Simulation summary

Ag2InBS4 [No. 82]
functional: HSE
maximum phonon frequency ω_max at Γ (HSE06, no NAC): 626 1/cm
IR intensity of the strongest mode (HSE06): 1193 km/mol per formula unit
ΣI_IR/V (all modes, HSE06): 16.09 km/mol per Å³
relative contribution of the most intense peak to the total infrared intensity at the HSE06 level: 46 %
HSE06 frequency of the most intense IR mode: 626 1/cm